DFT results

| Crystal | Symmetry | Theory | Result |
|---|---|---|---|
| La4Ti5Te3O24 | P1 | DFT (r2SCAN) | hole mass (at 20° from [101]) 4.1 m_e; hole mass (at 8° from [1−1−1]) 9.9 m_e; hole mass (at 21° from [110]) 26 m_e |
| Ti2NbO6 | P-31m | r2SCAN+U | hole mass (in the ab plane) 2.8 m_e; hole mass (along c) 10 m_e |